Calculations on NaCuTa₂O₆ (210) in P4₂/nmc with DFT-r2SCAN yield a surface energy of 1.32 J/m2.

With r²SCAN+rVV10, we obtain for the (0001) surface of MnPt3O8 in R-3m (ending in 4 O over MnPt3) a surface energy of 0.23 J/m2.

With PET-MAD-S 1.6 (machine-learned potential), we obtain for the (100) surface of Ag7Cu2 in C2/m (17.3 Å film) a surface energy of 1.30 J/m2.

With DFT-r2SCAN, we obtain for the (211) face of CdAs₂ (cadmium diarsenide) in I4₁22 (remark: perhaps lowered by a distortion) a surface energy of 0.52 J/m2.